DFT results

formula	symmetry	system	functional	remark	result
H-type lanthanum pyrosilicate	-	point defect v$_{O}$, site 2i at 0.06 0.98 0.15, in the growth that favours it most	r2SCAN with HSE06 band edges	further charges may be stable	energy of defect formation with the Fermi level at the gap centre 0.99 eV
intermetallic ZrMnNi	#74	-	r2SCAN+SOC	-	orbital moment μ$_{L}$ of Ni for b-axis magnetisation 0.033 Bohr magnetons
intermetallic Sc$_{2}$RuPd	#123	on the lattice of Sc2RuNi	WC	doubtful	mean Fermi speed 4.764 10⁵ m/s
GeMoO$_{5}$	#85	(0 0 1) surface plane	r2SCAN+U+rVV10	-	γ$_{surf}$ 0.4 J m-2
lanthanum palladium germanide La$_{3}$Pd$_{2}$Ge$_{3}$	#63	-	r2SCAN	-	first-neighbor distance r(Ge–Ge) 2.48 Å; Pd–Ge nearest-neighbor distance 2.57 Å; La–Pd nearest-neighbor distance 3.09 Å; La–Ge nearest-neighbor distance 3.16 Å
sodium indium titanium chloride NaInTiCl$_{6}$	#149	-	r2SCAN+U+rVV10	-	energy above the convex hull 101 meV/atom; density 2.71 g/cm3
Y$_{4}$CTe$_{2}$Se	#10	-	r2SCAN	-	electronic density of states N(E$_{F}$) with SO coupling 0.34 per eV per atom
intermetallic Au$_{3}$Cu	#59	-	r2SCAN	-	bulk modulus K 152 GPa
green phase BaTm$_{2}$CuO$_{5}$	-	-	r2SCAN0	4f levels left out	computed E$_{g}$ 5.3 eV
γ-BiB3O6	P21/c	at 300 K	r2SCAN	-	κ$_{lat}$ 4.1 W/m-K; lattice thermal conductivity κ$_{pure}$ of isotopically pure material 4.1 W/m-K; lattice thermal conductivity at a crystallite size of 100 nm 3.0 W/m-K; phonon thermal diffusivity 1.6 mm²/s; C$_{V}$ 2.47 MJ/(m³ K); heat-capacity-weighted phonon–phonon linewidth in per cent of frequency 1.5
CsReOF$_{6}$	#14	-	r2SCAN	-	size of the Re NMR quadrupolar coupling C$_{Q}$ 1485 MHz; maximum rhenium nuclear quadrupole resonance (NQR) frequency 445 MHz; electric field gradient (EFG) V$_{zz}$ at oxygen nuclei -6.86 ×10²¹ V/m²; η$_{Q}$(O) 0.03; size of the O NMR quadrupolar coupling C$_{Q}$ 4.25 MHz; maximum oxygen nuclear quadrupole resonance (NQR) frequency 1.27 MHz
cesium mercury tin sulfide Cs$_{2}$Hg$_{3}$Sn$_{2}$S$_{8}$	#2	holes	r2SCAN+SOC	-	thermopower S with 1e+18 carriers/cm³ at 300 K 598 uV/K; thermopower S with 1e+19 carriers/cm³ at 300 K 401 uV/K; thermopower S with 1e+20 carriers/cm³ at 300 K 213 uV/K; thermopower S with 1e+21 carriers/cm³ at 300 K 76 uV/K
intermetallic Cs$_{3}$In$_{5}$Ga$_{4}$	#119	-	HSE06	-	computed minimum vertical gap between the valence and conduction bands 0.66 eV; computed band gap with SOC 0.46 eV
aluminium arsenite	#62	start: r²SCAN, carriers: holes	G0W0@r2SCAN	-	minimum directional hole effective mass (G₀W₀) 1.53 mₑ; hole mass m$_{h}$ at the G_0W_0 level (max. over directions) 4.78 mₑ; assured m*$_{DOS}$,h (G₀W₀) 5.25 mₑ; N$_{v}$*K* (holes, G_0W_0) 3.2; assured hole Fermi-surface complexity factor N$_{v}$*K* at the G₀W₀ level 3.2
HgCd$_{3}$Se$_{3}$Te	#156	on the lattice of HgZn3Se3Te	M06-SX	-	computed minimum direct band gap 0.774 eV
CsAgSnCl6	P312	+6.75% shear strain between [11-20] and [1-100]	PBEsol	without LO-TO splitting	highest-frequency Γ mode without LO–TO splitting 293 cm^-1
bismuth cadmium iridium oxide BiCdIrO$_{6}$	#163	-	r2SCAN	-	electric field gradient (EFG) V$_{zz}$ at oxygen nuclei -9.75 ×10²¹ V/m²; η$_{Q}$(O) 0.32; size of the O NMR quadrupolar coupling C$_{Q}$ 6.04 MHz; maximum oxygen nuclear quadrupole resonance (NQR) frequency 1.78 MHz
ordered CdTe$_{0.75}$Se$_{0.25}$	#215	point defect Se$_{i}$, in the growth that favours it most	r2SCAN+rVV10 with HSE06 band edges	-	formation energy (charge +2, Fermi level at VBM) 1.39 eV; formation energy (charge +1, Fermi level at VBM) 1.47 eV; formation energy (charge 0, Fermi level at VBM) 1.56 eV; formation energy (charge -1, Fermi level at VBM) 3.86 eV; formation energy (charge -2, Fermi level at VBM) 5.30 eV
intermetallic Ni$_{4}$Ir$_{3}$Zn	#12	-	r2SCAN	-	magnetization M 0.4 μ_B/atom
CaEu$_{2}$SbO$_{6}$	#14	-	r2SCAN	-	Sb 5p electron count per atom (filled states) 1.0; Sb 5p-band center vs. E$_{F}$ (occupied states) -6.17 eV; O 2p electron count per atom (filled states) 5.0; O 2p-band center vs. E$_{F}$ (occupied states) -3.91 eV
C$_{18}$H$_{14}$MnN$_{8}$O$_{4}$	#2	-	r2SCAN+rVV10	-	elastic tensor component C$_{44}$ 6.4 GPa; elastic tensor component C$_{55}$ 12.0 GPa; elastic tensor component C$_{66}$ 6.5 GPa; elastic tensor component C$_{14}$ 2.9 GPa; elastic tensor component C$_{15}$ -12.6 GPa; elastic tensor component C$_{16}$ -5.9 GPa
Zr4ON	C2/c	-	r2SCAN	-	R(450 nm) 51 %; R(550 nm) 52 %; R(633 nm) 53 %; R(650 nm) 53 %
lanthanum palladium oxide La$_{2}$Pd$_{2}$O$_{7}$	#227	-	HSE06	-	computed E$_{g}$ 2.0 eV
intermetallic Pd$_{4}$Au$_{5}$	-	slab cut parallel to the (100) plane, about 8 Å thick ({110} on the underlying cubic axes)	PBEsol	-	length of lattice vector a 3.949 Å; b-axis lattice constant 8.501 Å; mean nearest-neighbor separation 2.746 Å; thickness d from the bottommost to the topmost atom 7.025 Å
yttrium silver chloride YAg$_{5}$Cl$_{8}$	#82	-	r2SCAN	-	Ag 4d electron count per atom (filled states) 9.9; barycentre of the filled part of the Ag 4d band referenced to the valence band edge E$_{v}$ -2.05 eV; Y 4d electron count per atom (filled states) 1.6; Cl 3p electron count per atom (filled states) 5.5; barycentre of the filled part of the Cl 3p band referenced to the valence band edge E$_{v}$ -3.12 eV
lithium manganese oxide Li$_{3}$Mn$_{2}$O$_{5}$	#2	-	r2SCAN+U	-	effective mass of electrons at an angle of 10° to the crystallographic b axis 1.8 mₑ; m$_{e}$* at 15° from the (100) plane normal 2.9 mₑ
intermetallic ZrIr$_{2}$In	#139	point defect Al$_{In}$, 1 in 8	PBEsol	-	substitutional energy -1.1 eV
Pb4Bi4Se5Te5	Pm	-	r2SCAN+rVV10	-	hole effective mass (harmonic mean over directions) 0.271 mₑ
intermetallic La$_{2}$Au$_{6}$Ga$_{3}$	#167	-	r2SCAN	-	colour parameter L* 80; a* 0.00; b* 5; C* (CIELAB color) 5
beryllium iron telluride BeFeTe$_{2}$	#115	-	r2SCAN+rVV10	-	modulus of rigidity (G) 26 GPa; elastic modulus 67 GPa
Fm-3m Co2FeAl(111) on R-3m CdCl2(0001)	-	-	r2SCAN+rVV10	this method failed a lab check: work of separation	ideal work of separation 0.643 J m-2
Al$_{2}$TeS$_{4}$	#87	at 600 K	r2SCAN	-	frequency at which the normalised accumulated lattice thermal conductivity reaches 50% 51 cm^-1; frequency at which the normalised accumulated lattice thermal conductivity reaches 90% 199 cm^-1